Within hybrid DFT (HSE06), A15 Mo3Ir (pressurized to 5 GPa) is found to have a lowest zone-center optical phonon frequency (negative if imaginary) of 82.83 cm-1.

Al2 As1 In2 N3 (Pmm2) was studied in DFT (PBEsol), where its lowest zone-center optical phonon frequency (negative if imaginary) equals 66.17 cm-1.

Br2 Pb2 S1 (R-3m) was studied in rVV10, where its lowest zone-center optical phonon frequency (negative if imaginary) equals 38.99 cm-1.

Within MACE-MPA-0 (machine-learned potential), Pt4Cu (I4/m) is found to have a lowest zone-center optical phonon frequency (negative if imaginary) of 82.43 cm-1.

Within PET-OMat-S (machine-learned potential), As1 La1 Ni1 (P6_3/mmc) is found to have a lowest zone-center optical phonon frequency (negative if imaginary) of 74.02 cm-1.

Within MACE-MPA-0 (machine-learned potential), H6 Rb1 Ru1 Y1 (F-43m) is found to have a lowest zone-center optical phonon frequency (negative if imaginary) of 96.06 cm-1.

Be2HgSSe2 (Cmc21) was studied in hybrid DFT (HSE06), where its lowest zone-center optical phonon frequency (negative if imaginary) equals 44.38 cm-1.

Within non-SCC DFTB (tight binding), α-quartz SiO2 (P3_221) is found to have a lowest zone-center optical phonon frequency (negative if imaginary) of 110.4 cm-1.

InGeBiS (P3m1) was studied in PET-OMAD-S+D3(BJ) (machine-learned potential), where its lowest zone-center optical phonon frequency (negative if imaginary) equals 41.82 cm-1.

Within DFT (PBEsol), CdMg5S4Te2 (P3m1) is found to have a lowest zone-center optical phonon frequency (negative if imaginary) of 22.88 cm-1.

La3 S2 Se1 (P-3m1) was studied in PET-OMAD-S (machine-learned potential), where its lowest zone-center optical phonon frequency (negative if imaginary) equals 78.19 cm-1.

Within DFT (PBEsol), cubic perovskite BaMoO3 (biaxial ε∥ = +2.4%, (001) plane) is found to have a lowest zone-center optical phonon frequency (negative if imaginary) of 126.3 cm-1.

Pt1 S2 Sc6 (P-62m) was studied in DFT (PBEsol), where its lowest zone-center optical phonon frequency (negative if imaginary) equals 70.55 cm-1.

Within DFT (LDA), Cu2CdPbS2Te2 (Fmm2) (at 2 GPa) is found to have a lowest zone-center optical phonon frequency (negative if imaginary) of 41.63 cm-1.

Within DFT (LDA), F6 Pb1 Ti1 (Fm-3m) is found to have a lowest zone-center optical phonon frequency (negative if imaginary) of -32.83 cm-1.

F2 I1 K1 (P6_3/mmc) (biaxial ε∥ = -1.5%, (10-10) plane) was studied in hybrid DFT (HSE06), where its lowest zone-center optical phonon frequency (negative if imaginary) equals -26.95 cm-1.

As2 Hf1 Nb1 Si2 (P4mm) was studied in DFT (PBEsol), where its lowest zone-center optical phonon frequency (negative if imaginary) equals 104.7 cm-1, its ρph(300 K) in the ab plane equals 14.47 micro-ohm cm, its c-axis resistivity due to electron-phonon scattering at 300 K equals 67.04 micro-ohm cm, its electron-phonon mass enhancement parameter λ equals 0.226 and its electronic mean free path at T = 300 K equals 12.86 nm.

Within DFT (r2SCAN), Cd3 Te4 Zn1 (Amm2) (uniaxial [100] strain of +3%) is found to have a lowest zone-center optical phonon frequency (negative if imaginary) of 30.25 cm-1.

Within DFT (PBEsol), Bi1 Cu5 (C2/m) is found to have a lowest zone-center optical phonon frequency (negative if imaginary) of -32.56 cm-1.

Within DFT (r2SCAN), Cd1 Pb2 Sn1 Te4 (R3m) (uniaxial [0001] strain of +1%) (remark: doubtful: the cell may not be fully relaxed) is found to have a lowest zone-center optical phonon frequency (negative if imaginary) of 17.49 cm-1.

Se4 Ta1 (P4/mcc) was studied in PET-OMAD-S (machine-learned potential), where its lowest zone-center optical phonon frequency (negative if imaginary) equals 87.19 cm-1.

Ag1 La5 (P4/mmm) (+3% (110) biaxial strain, out-of-plane dimension fixed) was studied in hybrid DFT (HSE06), where its lowest zone-center optical phonon frequency (negative if imaginary) equals 39.01 cm-1.

Within MACE-MPA-0 (machine-learned potential), Ag1 Er1 Te2 (R-3m) is found to have a lowest zone-center optical phonon frequency (negative if imaginary) of 30.60 cm-1.

Cs2PbClBr5 (I4mm) was studied in PET-OMAD-S+D3(BJ) (machine-learned potential), where its lowest zone-center optical phonon frequency (negative if imaginary) equals 31.17 cm-1.